{"formula": "TiMoPtAl", "sg": "Pmmm, orthorhombic", "xc": "EAM (force field)", "remark": "doubtful: it relaxed to a cell whose proportions differ from the given one's by over 8%", "cell volume (Z = 1) [Å³]": 64.87}
{"formula": "YS2", "sg": "C2/m", "xc": "GGA-PBEsol", "cell volume (Z = 4) [Å³]": 265.6, "volume per atom [Å³]": 22.14}
{"formula": "LiSi3P3", "sg": "Pmc21, orthorhombic", "xc": "r²SCAN", "conventional cell volume (14 atoms) [Å³]": 273.3}
{"formula": "CeRuGa", "sg": "C2/m, monoclinic", "xc": "r²SCAN", "unit cell volume (12 atoms) [Å³]": 242.0}
{"formula": "Bi3SbP4S4", "sg": "P1", "xc": "optB88-vdW", "unit cell volume [Å³]": 336.2, "number of atoms in the cell": 12}
{"formula": "Ga4AlN5", "sg": "I-4m2, tetragonal", "xc": "PET-OMat-S+D3(BJ) (machine-learned potential)", "volume of the unit cell [Å³]": 225.8, "number of formula units Z": 2}
{"formula": "Zr3Sc3Rh4In6", "sg": "Amm2", "xc": "r²SCAN", "unit cell volume (32 atoms) [Å³]": 638.4}
{"formula": "Cd3Mg2S5", "sg": "R3m", "xc": "GGA-PBEsol", "unit cell volume (hexagonal axes) [Å³]": 715.5, "number of formula units Z": 3}
{"formula": "Ba5W4O15", "sg": "R-3m, rhombohedral", "xc": "r2SCAN+rVV10", "unit cell volume (hexagonal axes) [Å³]": 1027, "number of formula units Z": 3}
{"formula": "Na2F", "sg": "P-3m1, trigonal", "xc": "PW91", "cell volume V (3 atoms) [Å³]": 60.38, "volume per atom [Å³]": 20.13}
{"formula": "KAuP2", "sg": "Cm, monoclinic", "xc": "TM", "unit cell volume [Å³]": 200.9, "number of formula units Z": 2, "volume per atom [Å³]": 25.11}
{"formula": "NbW2Mo3", "sg": "C2/m, monoclinic", "xc": "GGA-PBEsol", "unit cell volume [Å³]": 189.2, "number of atoms in the cell": 12, "volume per atom [Å³]": 15.77}
{"formula": "Zn2GaV3O8", "sg": "R-3, rhombohedral", "xc": "r2SCAN+U", "unit cell volume (hexagonal axes, Z = 3) [Å³]": 444.4, "volume per atom [Å³]": 10.58}
{"formula": "MgZr2Al", "sg": "I4/mmm", "xc": "r2SCAN+SOC", "cell volume V (8 atoms) [Å³]": 163.7}
{"formula": "wurtzite mercuric telluride", "sg": "P63mc, hexagonal", "xc": "DFT-LDA", "conventional cell volume [Å³]": 134.6, "number of formula units Z": 2}
{"formula": "TiMo5IrAg", "sg": "Pmm2, orthorhombic", "xc": "PET-MAD-S 1.6 (machine-learned potential)", "unit cell volume (8 atoms) [Å³]": 124.6, "volume per atom [Å³]": 15.57}